First-principles data

Sn3Si (space group P-4m2) | HSE06 (remark: doubtful: it includes the strain energy of another functional's geometry) | mixing energy relative to Si and Sn in the Fd-3m structure 111.5 meV per atom